Calculated properties

At the r²SCAN+U level, LiMnO5As [P-1, no. 2] shows a K/μ of 1.48, a vl of 6.68 km s⁻¹, a sound velocity vT (shear mode) of 3.98 km s⁻¹, a Debye-averaged speed of sound of 4.41 km s⁻¹, a characteristic Debye temperature Θ of 602 K and a minimal lattice thermal conductivity (k_min) of 1.7 W/m-K.
According to r2SCAN, Ga4Pd3MgLa2 [P-4m2, no. 115] has an ε2 at 0.5 eV excluding the intraband (Drude) term of 87, an ε2 at 0.75 eV excluding the intraband (Drude) term of 49, an ε2 at 1 eV excluding the intraband (Drude) term of 34, an ε2 at 1.25 eV excluding the intraband (Drude) term of 27, an ε2 at 1.5 eV excluding the intraband (Drude) term of 18 and an ε2 at 2 eV excluding the intraband (Drude) term of 13.